r2SCAN+U gives CsF5NiPd (space group Imma, #74) (calculated at 300 K) a 3rd-order/2nd-order force ratio in percent for thermal displacements with classical statistics of 21, a 4ph percentage of the scattering rate of heat-carrying modes of 29 and a coherences' conductivity κC as a percentage of total lattice thermal conductivity of 38.
r²SCAN predicts that AgB2O6Sr2 (space group C2/m, #12) (calculated at 600 K) has a 3rd-order/2nd-order force ratio in percent for thermal displacements with classical statistics of 21, a 4ph percentage of the scattering rate of heat-carrying modes of 25 and a coherences' conductivity κC as a percentage of total lattice thermal conductivity of 29.
r2SCAN+rVV10 predicts that AgBaBiSr (space group F-43m, #216) (calculated at 300 K) has a 3rd-order/2nd-order force ratio in percent for thermal displacements with classical statistics of 24, a 4ph percentage of the scattering rate of heat-carrying modes of 15 and a coherences' conductivity κC as a percentage of total lattice thermal conductivity of 10.
r²SCAN gives L12 Ni3Ge (space group Pm-3m) (at 600 K) a 3rd-order/2nd-order force ratio in percent for thermal displacements with classical statistics of 23, a 4ph percentage of the scattering rate of heat-carrying modes of 21 and a coherences' conductivity κC as a percentage of total lattice thermal conductivity of 7.
r²SCAN gives BaMg2S3 (space group Immm) (at 600 K) a 3rd-order/2nd-order force ratio in percent for thermal displacements with classical statistics of 27, a 4ph percentage of the scattering rate of heat-carrying modes of 18 and a coherences' conductivity κC as a percentage of total lattice thermal conductivity of 18.
r²SCAN predicts that Ga3O7P (space group R3m, #160) (calculated at 600 K) has a 3rd-order/2nd-order force ratio in percent for thermal displacements with classical statistics of 19, a 4ph percentage of the scattering rate of heat-carrying modes of 32 and a coherences' conductivity κC as a percentage of total lattice thermal conductivity of 20.
r²SCAN gives alpha-N5P3 (space group C2/c, #15) (calculated at 600 K) a 3rd-order/2nd-order force ratio in percent for thermal displacements with classical statistics of 15, a 4ph percentage of the scattering rate of heat-carrying modes of 34 and a coherences' conductivity κC as a percentage of total lattice thermal conductivity of 22.
r2SCAN+U gives BiFeO6Sb (space group P-3, #147) (calculated at 300 K) a 3rd-order/2nd-order force ratio in percent for thermal displacements with classical statistics of 15, a 4ph percentage of the scattering rate of heat-carrying modes of 5 and a coherences' conductivity κC as a percentage of total lattice thermal conductivity of 5.
r2SCAN+U gives murdochite-type Ni6MnO8 (space group Fm-3m) (at 300 K) a 3rd-order/2nd-order force ratio in percent for thermal displacements with classical statistics of 15, a 4ph percentage of the scattering rate of heat-carrying modes of 5 and a coherences' conductivity κC as a percentage of total lattice thermal conductivity of 3.
r²SCAN predicts that trigonal FOY (calculated at 300 K) has a 3rd-order/2nd-order force ratio in percent for thermal displacements with classical statistics of 15, a 4ph percentage of the scattering rate of heat-carrying modes of 5 and a coherences' conductivity κC as a percentage of total lattice thermal conductivity of 5.
r2SCAN+rVV10 predicts that AlInSe3 (space group Cmc21, #36) (calculated at 600 K) has a 3rd-order/2nd-order force ratio in percent for thermal displacements with classical statistics of 26, a 4ph percentage of the scattering rate of heat-carrying modes of 12 and a coherences' conductivity κC as a percentage of total lattice thermal conductivity of 10.
r2SCAN+rVV10 predicts that AlS3Te (space group P21/c, #14) (calculated at 300 K) has a 3rd-order/2nd-order force ratio in percent for thermal displacements with classical statistics of 18, a 4ph percentage of the scattering rate of heat-carrying modes of 9 and a coherences' conductivity κC as a percentage of total lattice thermal conductivity of 12.
r²SCAN predicts that half-Heusler YAuSn (space group F-43m) (at 600 K) has a 3rd-order/2nd-order force ratio in percent for thermal displacements with classical statistics of 23, a 4ph percentage of the scattering rate of heat-carrying modes of 11 and a coherences' conductivity κC as a percentage of total lattice thermal conductivity of 2.
r2SCAN+rVV10 predicts that C2N2NiS2 (space group C2/m, #12) (calculated at 300 K) has a 3rd-order/2nd-order force ratio in percent for thermal displacements with classical statistics of 16.
r²SCAN predicts that FPSrZn (space group P4/nmm, #129) (calculated at 600 K) has a 3rd-order/2nd-order force ratio in percent for thermal displacements with classical statistics of 30, a 4ph percentage of the scattering rate of heat-carrying modes of 13 and a coherences' conductivity κC as a percentage of total lattice thermal conductivity of 9.
r²SCAN predicts that Ba4Cu3O9Sc (space group Pm-3n, #223) (calculated at 600 K) has a 3rd-order/2nd-order force ratio in percent for thermal displacements with classical statistics of 25, a 4ph percentage of the scattering rate of heat-carrying modes of 8 and a coherences' conductivity κC as a percentage of total lattice thermal conductivity of 22.